Calculated properties

1. La4CTe2S (P2/m): r2SCAN+rVV10 nearest neighbours (La–C) 2.73 Å, nearest neighbours (La–S) 2.94 Å, nearest neighbours (La–Te) 3.18 Å
2. Ca4HfTa3N8 (R-3m): r²SCAN nearest neighbours (Ta–N) 2.17 Å, nearest neighbours (Hf–N) 2.21 Å, nearest neighbours (Ca–N) 2.41 Å
3. ScGaAl (Immm): r²SCAN nearest neighbours (Ga–Al) 2.51 Å, nearest neighbours (Sc–Ga) 2.98 Å
4. Ba3CoO4 (C2/c): r2SCAN+U nearest neighbours (Co–O) 1.82 Å, nearest neighbours (Ba–O) 2.72 Å
5. Y3Ag2Ga4 (C2/m): r²SCAN nearest neighbours (Ga–Ga) 2.57 Å, nearest neighbours (Ag–Ga) 2.61 Å, nearest neighbours (Y–Ga) 3.02 Å
6. KRaVS4 (P2_1/m): r2SCAN+rVV10 nearest neighbours (V–S) 2.13 Å, nearest neighbours (Ra–S) 3.21 Å, nearest neighbours (K–S) 3.26 Å
7. Zr2Ni9Ga (P4/mmm): r²SCAN nearest neighbours (Ni–Ga) 2.48 Å, nearest neighbours (Ni–Ni) 2.48 Å, nearest neighbours (Zr–Ni) 2.60 Å
8. SrAg2PdCl6 (P1): r2SCAN+rVV10 nearest neighbours (Pd–Cl) 2.30 Å, nearest neighbours (Ag–Cl) 2.57 Å, nearest neighbours (Sr–Cl) 2.90 Å
9. KU2Se6 (Immm): r2SCAN+rVV10 nearest neighbours (Se–Se) 2.69 Å, nearest neighbours (U–Se) 2.88 Å, nearest neighbours (K–Se) 3.34 Å
10. V2Ir5Pd (Amm2): r²SCAN nearest neighbours (V–Ir) 2.66 Å, nearest neighbours (Ir–Ir) 2.68 Å, nearest neighbours (Ir–Pd) 2.68 Å
11. La2Ag6In (P-3m1): r²SCAN nearest neighbours (Ag–Ag) 2.80 Å, nearest neighbours (Ag–In) 2.85 Å, nearest neighbours (La–Ag) 3.28 Å
12. Mg2TaN3 (C2/m): r²SCAN nearest neighbours (Ta–N) 2.09 Å, nearest neighbours (Mg–N) 2.16 Å